Computed values

tetragonal Ba$_{3}$TiO$_{5}$ (barium titanium oxide) [#140], (112) surface plane, terminated by half a plane of Ba over O, from the bulk band edges; HSE06; surface ionization potential (IP) 3.23 eV
orthorhombic FrLi$_{2}$As (francium lithium arsenide) [#59], (010) surface plane, film 14.1 angstroms in thickness; HISS; surface ionization potential (IP) 3.04 eV
cubic Tb$_{3}$Cu$_{3}$Sb$_{4}$ (terbium copper antimonide) [#220], (110) surface plane, terminated by half a plane of TbCu over Sb, from the bulk band edges; HSE06 (remark: 4f levels left out); surface ionization potential (IP) 3.92 eV
Cd2ZnO3 [Imm2], (100) surface; r2SCAN; surface ionization potential (IP) 5.75 eV
triclinic RbZn$_{2}$(HPO$_{4}$)(PO$_{4}$) [#2], (001) surface plane, terminated by H over O and PO, from the bulk band edges; r2SCAN; surface ionization potential (IP) 6.20 eV
rhombohedral BaGeF$_{6}$(14$\bar{5}$0) surface [#148], terminated by F (out of BaGeF$_{2}$) over half a plane of F, half a plane of F, BaGeF (out of BaGeF$_{2}$) and 2 F, from the bulk band edges; HSE06; surface ionization potential (IP) 10.93 eV
orthorhombic ordered Mg$_{0.5}$Zn$_{0.5}$Se(100) surface [#31], terminated by MgZnSe$_{2}$ over MgZnSe$_{2}$, from the bulk band edges; r2SCAN+rVV10; surface ionization potential (IP) 6.19 eV
RaO, (11-20) film, about 12 Å thick, with Ba for the outermost Ra; PBEsol; ionization potential (IP) 2.16 eV
monoclinic LaSiP$_{3}$(001) surface [#14], terminated by P over Si, from the bulk band edges; r2SCAN; surface ionization potential (IP) 5.03 eV
spinel Hf$_{3}$N$_{4}$(100) surface; r2SCAN; surface ionization potential (IP) 4.70 eV
triclinic CuSb$_{2}$F$_{12}$(010) surface [#2], terminated by 2 F (out of 6 F) over Sb, 4 F (out of 6 F) and Cu, from the bulk band edges; r2SCAN+rVV10; surface ionization potential (IP) 9.56 eV
AlSiCN [P3m1], (11-20) surface; r2SCAN+rVV10; surface ionization potential (IP) 5.40 eV
monoclinic Ag$_{2}$CdSiS$_{3}$Se(010) surface [#8], film 15.7 angstroms in thickness; r2SCAN; surface ionization potential (IP) 6.12 eV
monoclinic Y$_{2}$Ti$_{2}$O$_{7}$ (yttrium titanium oxide) [#12], (010) surface plane, terminated by Y over 2 O, from the bulk band edges; HSE06; surface ionization potential (IP) 6.62 eV
monoclinic K$_{2}$Be(SeO$_{4}$)$_{2}$·2H$_{2}$O(011) surface [#14], terminated by OH over O, from the bulk band edges; r2SCAN; surface ionization potential (IP) 7.32 eV
tetragonal CoSb$_{2}$O$_{6}$(001) surface [#136], terminated by CoO$_{2}$ over SbO$_{2}$, from the bulk band edges; r2SCAN+U; surface ionization potential (IP) 6.51 eV
lanarkite-type Pb$_{2}$MoO$_{5}$(11$\bar{1}$) surface, terminated by Pb over O, from the bulk band edges; r2SCAN; surface ionization potential (IP) 5.58 eV
half-Heusler YPtSb(311) surface, terminated by Pt over Sb, from the bulk band edges; r2SCAN; surface ionization potential (IP) 4.47 eV
monoclinic Ca$_{2}$ScBiO$_{6}$ (calcium scandium bismuth oxide) [#14], (010) surface plane, film 11.5 angstroms in thickness; MS1; surface ionization potential (IP) 6.08 eV
hexagonal BaNbO$_{3}$ (barium niobium oxide) [#194], (10$\bar{1}$1) surface plane, terminated by BaO over Nb, from the bulk band edges; HSE06; surface ionization potential (IP) 2.80 eV
CdZnO2 [Pna21], (100) surface, 14.7 Å film; r2SCAN; surface ionization potential (IP) 5.64 eV
FeCrO3 [R-3], (0001) surface, ending in Fe over 3 O, from the bulk band edges; HSE06; surface ionization potential (IP) 5.65 eV
orthorhombic AlPO$_{4}$(010) surface [#62]; r2SCAN; surface ionization potential (IP) 8.71 eV
orthorhombic ZnGaON(110) surface [#29], terminated by GaN over ZnO, from the bulk band edges; HSE06; surface ionization potential (IP) 6.64 eV
Sc7BCl12 [R3], (21-31) surface, ending in Cl over ScCl, from the bulk band edges; r2SCAN; surface ionization potential (IP) 3.13 eV
tetragonal Ca$_{2}$YW$_{2}$O$_{8}$(AsO$_{4}$) [#88], (001) surface plane; r2SCAN+rVV10; surface ionization potential (IP) 7.69 eV
Bi3GaS6 [Cmc21], (110) surface, ending in S over Bi, from the bulk band edges; HSE06; surface ionization potential (IP) 6.36 eV
CoTeO3 [Pbca], (100) surface; r2SCAN; surface ionization potential (IP) 5.11 eV
CsLiPbSe$_{2}$ (cesium lithium lead selenide), (001)-oriented slab, ~10 Å thick, indexed on the ordered crystal's axes, outermost Cs replaced by K; HSE06; ionization potential (IP) 4.46 eV
orthorhombic ordered Ba$_{0.5}$Ca$_{0.5}$Ga$_{2}$O$_{4}$(110) surface [#44], terminated by half a plane of Ba over GaO, from the bulk band edges; HSE06; surface ionization potential (IP) 7.44 eV
VPO$_{5}$, isolated sheet; HSE06; ionization potential (IP) 8.79 eV
tetragonal AlSb (aluminum antimonide) [#136], (100) surface plane, film 15.0 angstroms in thickness; optPBE-vdW; surface ionization potential (IP) 5.24 eV; vs expt.: AlSb (F-43m): surface ionisation energy 5.2 eV